Calculated properties

TiNbAl2 (space group P4/mmm, #123) | DFT (PBEsol) | lowest optical phonon frequency at Γ (imaginary shown as negative): 239.3 cm-1 | αV/3 (300 K): 8.175 ×10⁻⁶ K⁻¹ | Grüneisen coefficient at a temperature of 300 K: 1.444 | molar heat capacity at constant pressure and 300 K: 91.76 J/(mol K) | entropy (298.15 K): 100.96 J/(mol K)
LaNiRu (space group Imma, #74) | r2SCAN meta-GGA | distance to the convex hull: 0.0 meV/atom | atomisation energy per atom: 5.20 eV per atom | electronic DOS g(EF): 0.69 per eV per atom | bare linear specific-heat coefficient γb: 4.92 mJ/(mol K²) | mass per unit volume: 9.42 g/cm3
CsTlInH (space group Imm2, #44) | r2SCAN+rVV10 | distance to the convex hull: 65 meV/atom | atomisation energy per atom: 2.19 eV per atom | electronic DOS g(EF): 0.27 per eV per atom | bare linear specific-heat coefficient γb: 2.56 mJ/(mol K²) | mass per unit volume: 6.67 g/cm3 | energy of formation including the spin-orbit interaction: -0.169 eV per atom
amorphous Ta80Ni20 | r2SCAN meta-GGA (remark: a learned potential made the glass; some cells are partly ordered) | electronic DOS g(EF): 0.83 per eV per atom | noninteracting Sommerfeld coefficient: 2.4 ×10⁻⁴ k_B/K per atom